formula, space group, system, functional, remark, result
Mn2NiIr9, No. 123, -, DFT (r2SCAN), -, plasma frequency 4.40 eV; √⟨v_F²⟩ 3.30 ×10⁵ m/s; resistivity–mean free path product (ρλ) 9.63 ×10⁻¹⁶ Ω m²; minimum plasma energy ħω_p 3.17 eV; max. plasma freq. 4.89 eV; ρλ product along the best axis 7.82 ×10⁻¹⁶ Ω m²
Mg3CuGa12, No. 123, -, DFT (r2SCAN), -, mean Mg Bader volume 6.2 Å³; mean Cu Bader volume 14.2 Å³; mean Ga Bader volume 20.2 Å³
Re6AlGe, No. 200, -, hybrid DFT (HSE06), -, lowest optical phonon frequency at Γ (imaginary shown as negative) 29.76 1/cm
Li2Ba4Cd3P6, Cmcm, -, r²SCAN+rVV10, -, compression modulus 51 GPa
pseudo-hollandite TlCr5S8, -, "neutral vacancy on the Cr sublattice (V_Cr) (site 3 of 3), 28-atom cell, from the pure elements", r²SCAN+rVV10, not the ground state; doubtful: it includes the strain energy of another functional's geometry, E_form 4.3 eV
zircon-type LuVO4, I41/amd, interstitial Lu, r²SCAN with HSE06 band edges, further charges may be stable, N_unpaired (q = +3) 0.00; N_unpaired (q = +2) 1; N_unpaired (q = +1) 2
Al0.8125Ga0.1875As0.0625Sb0.9375/Al0.125Ga0.875Sb on GaSb(001), -, -, HSE06 + SOC, -, electron barrier from Al0.8125Ga0.1875As0.0625Sb0.9375 into Al0.125Ga0.875Sb -0.368 eV; hole barrier from Al0.8125Ga0.1875As0.0625Sb0.9375 into Al0.125Ga0.875Sb -0.348 eV; calculated band gap E_g of Al0.8125Ga0.1875As0.0625Sb0.9375 1.432 eV; calculated band gap E_g of Al0.125Ga0.875Sb 0.716 eV
ordered MgTe0.5Se0.5, No. 8, -, r²SCAN+rVV10 with HSE06 band edges, -, p-type pinning level above the valence band edge 0.15 eV; n-type doping limit below the CBM -0.43 eV
W2Ir5Pt, No. 38, "Rh replacing Ir (Rh_Ir) (site 2 of 3), 1 in 20", DFT (PBEsol), -, density of electronic states g(E) within roughly 0.4 eV on either side of the Fermi level 0.660 states/eV per atom
LiTaPtZn, F-43m, -, DFT (r2SCAN), -, ρ 12.87 g/cm3; average nearest-neighbor distance 2.658 Å; lattice constant a 6.139 Å; average nearest-neighbor distance at the 8-coordinate Ta site 2.658 Å
LaAlO3, No. 74, (130) surface plane, DFT (r2SCAN), -, surface formation energy 1.6 J/m2
Mn2FeF6, No. 136, -, r²SCAN+U, -, electric field gradient V_zz at Mn 3.07 ×10²¹ V/m²; manganese electric field gradient (EFG) asymmetry parameter 0.40; size of the Mn NMR quadrupolar coupling C_Q 24.5 MHz; maximum manganese nuclear quadrupole resonance (NQR) frequency 7.13 MHz; electric field gradient V_zz at Fe 18.1 ×10²¹ V/m²; iron electric field gradient (EFG) asymmetry parameter 0.28